| Crystal | Symmetry | Method | Remark | Result |
|---|---|---|---|---|
| CuGa3 | P42/mnm | DFT-HSE06 | - | unit cell volume (16 atoms) 285.6 Å³ |
| Mn4GaAl | Cmmm | PET-OMat-S (machine-learned potential) | - | unit cell volume 139.3 Å³; number of formula units Z 2 |
| Na3TcN3 | P21/c | DFT-r2SCAN | - | unit cell volume 415.5 Å³; number of formula units Z 4; volume per atom 14.84 Å³ |
| Sr2Ca2SnPb3Te8 | C2/m | DFT-HSE06 | - | unit cell volume 1114 Å³; number of atoms in the cell 32 |
| BiSb3Se6 | Pmc21 | r2SCAN+rVV10 | - | unit cell volume 557.4 Å³; number of formula units Z 2 |
| Hg3MgSSe3 | Pm | PET-OMat-S (machine-learned potential) | - | unit cell volume 230.1 Å³; number of formula units Z 1 |
| Mg4HfSn4GeF30 | P1 | DFT-r2SCAN | - | unit cell volume 558.0 Å³; number of atoms in the cell 40; volume per atom 13.95 Å³ |
| WNbC2 | Pmm2 | DFT-HSE06 | - | unit cell volume 43.24 Å³; number of formula units Z 1 |
| ScZrCo2Si2 | Pmc21 | DFT-r2SCAN | - | unit cell volume 176.9 Å³; number of atoms in the cell 12 |
| NiPt | Pm-3m | EAM (force field) | - | unit cell volume (2 atoms) 24.63 Å³ |
| W3As2O12 | P31m | DFT-r2SCAN | - | unit cell volume 261.5 Å³; number of atoms in the cell 17 |
| Th2Pd | I4/mcm | DFT-r2SCAN | - | unit cell volume 319.4 Å³; number of atoms in the cell 12 |
| BaYNi2Si2 | P4mm | DFT-HSE06 | doubtful: it relaxed to a cell whose proportions differ from the given one's by over 8% | unit cell volume (6 atoms) 132.1 Å³; volume per atom 22.02 Å³ |
| CaGeC | P4/nmm | DFT-r2SCAN | - | unit cell volume 107.4 Å³; number of formula units Z 2 |
| K2Ge2S5·H2O | P1 | DFT-r2SCAN | - | unit cell volume 593.8 Å³; number of formula units Z 2 |
| CdAlGaSe3Te | P1 | BEEF-vdW | - | unit cell volume (Z = 1) 203.6 Å³; volume per atom 29.08 Å³ |